Simulation summary

Compound, Symmetry, System, Functional, Remark, Surface ionization energy [eV]
La3MoO7, Cmcm, "(110) facet, top layer a half-occupied layer of O, then 2 O and La, from the bulk band edges", HSE06 hybrid DFT, -, 4.6
Pr4N2Te3, Pnma, "(011) facet, top layer Te, then Pr, from the bulk band edges", r2SCAN+rVV10, 4f levels left out, 4.7
K(NH3)2NH2, C2221, "(100) facet, top layer a half-occupied layer of K, then 2 H, from the bulk band edges", HSE06 hybrid DFT, -, 3.8
AgOCN, P21/m, "(100) facet, top layer O, then C, from the bulk band edges", HSE06 hybrid DFT, -, 7.0
LiNbO3-type ZnGeO3, R3c, "(11-20) facet, top layer O, then O and O, from the bulk band edges", HSE06 hybrid DFT, -, 9.2
Ca5Te3O14, Cmce, "(110) facet, top layer O, then O and 2 O, from the bulk band edges", HSE06 hybrid DFT, -, 8.9
LiH2PO3, Pna21, "(210) facet, top layer LiH3O2, then O, from the bulk band edges", HSE06 hybrid DFT, -, 8.6
MgSnF6, R-3, "(10-14) surface, ending in half a plane of F over half a plane of F and MgSnF2, from the bulk band edges", r2SCAN meta-GGA, -, 11.4
GeSb2S4, R-3m, (0001) facet, r2SCAN+rVV10, -, 5.7
Pr3NbO7, Cmcm, "(101) facet, top layer a half-occupied layer of O, then O and O, from the bulk band edges", r2SCAN meta-GGA, 4f levels left out, 6.3
Ca2Zr3O8, C2/m, "(110) facet, top layer O, then O and Ca, from the bulk band edges", r2SCAN meta-GGA, -, 6.6
Cs3NpO4(OH)2·3H2O, C2/c, "(11-1) surface, ending in 2 H over O (out of CsO2), H, 2 Cs, CsO (out of CsO2), O, OH, O3H, H, H and H, from the bulk band edges", r2SCAN meta-GGA, -, 4.6
thortveitite-type Mg2As2O7, C2/m, "(110) surface, ending in 2 O over Mg, from the bulk band edges", HSE06 hybrid DFT, -, 8.9
CHKN2, P212121, "(001) facet, top layer H (out of CNH), then N, KC, N, K, N, CN (out of CNH) and H, from the bulk band edges", r2SCAN+rVV10, -, 4.9